{"compound": "NaLiCu2Sn4Te4Se2", "space_group": "P3m1", "method": "HSE", "net spin moment [μB per atom]": 0.00}
{"compound": "monoclinic wolframite-type copper tungstate", "space_group": "P2/c", "system": "at 600 kelvin", "method": "r²SCAN", "phononic part of the thermal conductivity for heat flow along the crystallographic a axis [W/(m K)]": 3.6, "κ_L,b [W/(m K)]": 3.3, "c-axis lattice thermal conductivity [W/(m K)]": 3.5}
{"compound": "LaMg4In2", "space_group": "P4_2/mnm", "method": "r²SCAN", "Fermi-level density of states [per eV per atom]": 0.56}
{"compound": "KCrSnTe3", "space_group": "P2_1/m", "method": "r2SCAN+rVV10", "E_above_hull [meV atom⁻¹]": 29, "crystal binding energy relative to isolated atoms [eV atom⁻¹]": 3.21, "ρ [g/cm^3]": 5.07, "DFT+SOC formation energy [eV atom⁻¹]": -0.598}
{"compound": "Ti3NbSiC2", "space_group": "Cmcm", "method": "r²SCAN", "volume per atom [Å^3/atom]": 12.9}
{"compound": "rock-salt strontium oxide", "space_group": "Fm-3m", "method": "r²SCAN", "constant-volume specific heat (Cv, 298 K) [J/(g K)]": 0.432}
{"compound": "ZrTiO4", "space_group": "Pmmm", "system": "-1.2% uniaxial strain along [010]", "method": "rSCAN", "remark": "doubtful", "effective mass of electrons [m0]": 0.95}
{"compound": "Ti3NbGa", "space_group": "P21/m", "method": "r²SCAN", "volume per atom [Å^3/atom]": 16.9}
{"compound": "PbCuAsO4", "space_group": "P-1", "method": "r2SCAN+U", "net spin moment [μB per atom]": 0.00}
{"compound": "La4SbAs2S", "space_group": "Imma", "method": "r2SCAN+rVV10", "ε_2^inter(0.5 eV)": 1.4, "ε_2^inter(0.75 eV)": 0.64, "ε_2^inter(1 eV)": 0.52, "ε_2^inter(1.25 eV)": 0.99, "ε_2^inter(1.5 eV)": 2.9, "ε_2^inter(2 eV)": 6.9}
{"compound": "Sc2(TeO3)3 (scandium tellurite)", "space_group": "P6_3/m", "system": "at 300 kelvin", "method": "r²SCAN", "median mean free path of heat-carrying phonons [nm]": 21, "median group velocity of heat-carrying phonons [km/s]": 1.8, "median lifetime of the phonons responsible for heat conduction [ps]": 8.8}
{"compound": "Au5Ag4In6", "space_group": "Cm", "system": "Zn at the In position (site 1 of 6), sublattice concentration 1/18", "method": "GGA-PBEsol", "energy of substitution [eV]": 0.54}
{"compound": "Pu2PON", "space_group": "P3m1", "method": "r²SCAN", "E_form [eV atom⁻¹]": -2.06}
{"compound": "tetragonal diiron boride(112) slab", "space_group": "I4/mcm", "method": "r²SCAN", "work function Φ [eV]": 4.02, "experiment": "Fe2B (I4/mcm): work function 3.3 eV"}
{"compound": "SrLaGaS4", "space_group": "P2_1/m", "method": "r2SCAN+rVV10", "remark": "elastically unstable", "stiffness coefficient c46 [GPa]": -5.9}
{"compound": "Cu2CdTiSe4", "space_group": "Fmm2", "method": "GGA-PBEsol", "volume per atom [Å^3/atom]": 22.7}